Simulation summary

Calculations on LiBrF4 in P-1 with r2SCAN yield a modulus of rigidity of 3.5 GPa and a Young's modulus of 9.3 GPa.